Simulation summary

crystal & symmetry & method & mean electronic permittivity \\
\hline
Cd₃P₃Pr & P6₃/mmc & r²SCAN & 12.06 \\
Au₂BaGeSe₄ & I222 & r2SCAN+rVV10 and r2SCAN & 7.39 \\
AgCu3In4Te8 & P1 & r2SCAN+rVV10 and r2SCAN & 11.41 \\